According to PET-OMat-S (machine-learned potential), half-Heusler ZnLiP has a volume of the unit cell of 190.1 Å³, a number of atoms in the cell of 12 and a volume per atom of 15.84 Å³.